Crystal & Space group & Theory & Remark & Formation energy referenced to the P4/mmm phases of TiNb2Ru3 and TiNb2Ni3 [meV atom⁻¹] \\
\hline
TiNb2Ni2Ru & No. 139 & BEEF-vdW & doubtful: the cell and its end members may not have kept one structure & -10.27 \\